Computed values

Cs2Bi2O5 (P4/mmm) was studied in r2SCAN, where its total spin moment equals 0.00 μB per formula unit.
mullite-type PbAlO(BO3) was studied in r2SCAN, where its net magnetic moment equals 0.00 μB/formula unit.
Within r2SCAN, LiAl(SO4)2 (P3) is found to have a magnetic moment of 0.00 μB per formula unit.
Within r2SCAN, LiCa2FeN2 (P42/mnm) is found to have a net magnetisation per formula unit of 0.00 Bohr magnetons.
Within r2SCAN, HfNbGaC (P3m1) is found to have a total spin moment per formula unit of 0.00 μB.
MgCo2In5 (P42/m) was studied in r2SCAN, where its magnetic moment equals 1.00 μB/formula unit.
Within r2SCAN, Sr5LaAlHf3Ge2O18 (P3) is found to have a magnetic moment per formula unit of 0.00 μB.
Within r2SCAN+rVV10, Na2PrAsSe2S2 (P21) (remark: 4f moments left out) is found to have a total spin moment per formula unit of 0.00 μB.
Within PBE+U, Na2TiMn3O8 (Cc) (remark: another spin order may be lower) is found to have a magnetic moment of 11.00 μB/formula unit.
KLi2Sb (Fm-3m) was studied in PBE, where its total spin moment equals 0.00 μB/formula unit.
CdSnS2 (R-3m) was studied in r2SCAN, where its magnetic moment per formula unit equals 0.00 μB.
Hg3BeTe4 (P-43m) was studied in r2SCANh, where its net magnetisation per formula unit equals 0.00 Bohr magnetons.
Li2CuGe (F-43m) was studied in r2SCAN+rVV10, where its net magnetic moment equals 0.00 μB/formula unit.
Ir2CoGa (Fm-3m) was studied in r2SCAN, where its net magnetic moment equals 2.63 μB/formula unit.
Within r2SCAN, Ti2CuZn (Fm-3m) is found to have a total spin moment per formula unit of 1.61 μB.
RbAg2AsS4 (I-42m) was studied in HSE06, where its net magnetic moment equals 0.00 μB/formula unit.
Within r2SCAN, LuIn2Sn (P4/mmm) is found to have a magnetic moment of 0.00 μB/formula unit.
Ti3GeO8 (P2/m) was studied in HSE06, where its net magnetic moment equals 0.00 μB per formula unit.
BaCu4Te2 (Cmmm) was studied in PBEsol, where its net magnetic moment equals 0.00 μB per formula unit.
BaAsTeO6 (P312) was studied in r2SCAN, where its total spin moment equals 0.68 μB per formula unit.
Within HSE06, TlAuTe2 (Cmcm) is found to have a total magnetic moment of 0.00 μB/formula unit.
Ca4Cr6WO16 (C2) was studied in r2SCAN, where its magnetic moment equals 0.00 μB per formula unit.
Rb2C2O5 (P-1) was studied in r2SCAN, where its total magnetic moment equals 0.00 μB per formula unit.
LaMn2Ni3 (P6/mmm) was studied in r2SCAN, where its total magnetic moment equals 8.47 μB/formula unit.